| Formula | Space group | Functional | Ce spin moment [Bohr magnetons] |
|---|---|---|---|
| CeB4 | P4/mbm | BLYP | 0.00 |